Computed values

orthorhombic AuNb in Cmme
functional: LDA
conventional cell volume (Z = 4): 134.9 Å³
volume per atom: 16.86 Å³

Fe4IrNiSi2 in P-4m2
functional: LDA
cell volume (8 atoms): 87.72 Å³
volume per atom: 10.97 Å³